DFT results

Compound & Symmetry & Method & Remark & Total spin moment per formula unit [μB] \\
\hline
La$_{2}$Sr$_{29}$O$_{32}$ & Cmmm & r2SCAN & - & 0.00 \\
orthorhombic LuFeO3 & Pnma & PBE+D3 & in its own antiferromagnetic order & 0.00 \\
Mn$_{2}$MgLiS$_{4}$ & P1 & r2SCAN & - & 0.00 \\
La9Bi7O16Se8 & Amm2 & HSE06 & - & 0.00 \\
Zr$_{6}$Sc$_{3}$C$_{8}$ & P1 & r2SCAN & - & 0.93 \\
Pt$_{12}$Rh$_{3}$Ni & P4/mmm & r2SCAN & - & 7.73 \\
Al$_{3}$ScC$_{2}$O$_{2}$ & P3m1 & r2SCAN+rVV10 & - & 0.00 \\
CrTiSiO5 & C2/c, #15 & r2SCAN+U & - & 0.00 \\
AlMn$_{4}$Nb & F$\bar{4}$3m & LDA+SOC & other calculations of this phase find no net moment & 3.70 \\
NiB3P5 & Pmma & PBE & - & 0.00 \\
Os$_{5}$Re$_{4}$B & P2/m & r2SCAN & - & 0.00 \\
Mn$_{3}$SiSe$_{5}$ & P$\bar{1}$ & r2SCAN+rVV10 & - & 0.00 \\
HgZnSe2 & I-42d & r2SCAN+rVV10 & - & 0.00 \\
EuLiO$_{2}$ & Pnma & r2SCAN & - & 6.0 \\
Ge$_{2}$IrO$_{6}$ & P$\bar{4}$2$_{1}$m & r2SCAN & - & 0.00 \\
Ru$_{2}$P$_{2}$Se & P2$_{1}$ & r2SCAN+rVV10 & the magnetic order is undecided & 0.02 \\
α-TiNBr & Pmmn & HSE06+D3 & - & 0.00 \\
Ba2CrVSO5 & I4mm & WC & not the ground state & 3.00 \\
FeGeF$_{6}$ & P$\bar{1}$ & r2SCAN+U & - & 0.00 \\
BaCN$_{2}$ & Pnma & r2SCAN+rVV10 & - & 0.00 \\
Cs2Ce2ScS6 & C2/m & r2SCAN+rVV10 & - & 1.00 \\
CdLi$_{2}$GeS$_{4}$ & Pmn2$_{1}$ & r2SCAN+rVV10 & - & 0.00 \\
Sc$_{2}$O$_{2}$S & P6$_{3}$/mmc & r2SCAN+rVV10 & - & 0.00 \\
CoRu & P2/m & LDA & - & 0.00 \\